DFT results

- CaLaCu (space group Cmcm): r2SCAN meta-GGA interband ε2 (0.5 eV) 64, interband ε2 (0.75 eV) 43, interband ε2 (1 eV) 36, interband ε2 (1.25 eV) 30, interband ε2 (1.5 eV) 17, interband ε2 (2 eV) 8.9
- Mg₂PdAu (space group Fm3̄m): r2SCAN meta-GGA interband ε2 (3 eV) 6.0, interband ε2 (5 eV) 2.7
- ZrMn₄Si₂ (space group P4₂/mnm): r2SCAN meta-GGA interband ε2 (3 eV) 14, interband ε2 (5 eV) 9.6
- Sr₆ZnIn₅ (space group Cmmm): r2SCAN meta-GGA interband ε2 (0.5 eV) 37, interband ε2 (0.75 eV) 18, interband ε2 (1 eV) 14, interband ε2 (1.25 eV) 17, interband ε2 (1.5 eV) 17, interband ε2 (2 eV) 11
- Y3RhIn3Sn2 (space group P-62m): r2SCAN meta-GGA interband ε2 (3 eV) 20, interband ε2 (5 eV) 8.0
- Sr2Mg7 (space group R-3m): r2SCAN meta-GGA interband ε2 (3 eV) 5.5, interband ε2 (5 eV) 1.4
- ZrNi₄Cd (space group F4̄3m): r2SCAN meta-GGA interband ε2 (0.5 eV) 122, interband ε2 (0.75 eV) 70, interband ε2 (1 eV) 44, interband ε2 (1.25 eV) 45, interband ε2 (1.5 eV) 36, interband ε2 (2 eV) 17
- EuPb (space group P4/mmm): r2SCAN meta-GGA interband ε2 (0.5 eV) 36, interband ε2 (0.75 eV) 43, interband ε2 (1 eV) 38, interband ε2 (1.25 eV) 22, interband ε2 (1.5 eV) 16, interband ε2 (2 eV) 15
- Pd₃Pt₃In₂ (space group Pmmm): r2SCAN meta-GGA interband ε2 (3 eV) 13, interband ε2 (5 eV) 6.7
- La₂Ni₄Sn₃Sb (space group P4̄m2): r2SCAN meta-GGA interband ε2 (0.5 eV) 60, interband ε2 (0.75 eV) 29, interband ε2 (1 eV) 21, interband ε2 (1.25 eV) 19, interband ε2 (1.5 eV) 16, interband ε2 (2 eV) 14
- Ba₇BiSb₂O₂ (space group I4/mmm): r2SCAN+rVV10 interband ε2 (3 eV) 9.0, interband ε2 (5 eV) 5.4
- Ba3Mg9Zn2 (space group Immm): r2SCAN meta-GGA interband ε2 (0.5 eV) 88, interband ε2 (0.75 eV) 63, interband ε2 (1 eV) 39, interband ε2 (1.25 eV) 26, interband ε2 (1.5 eV) 21, interband ε2 (2 eV) 12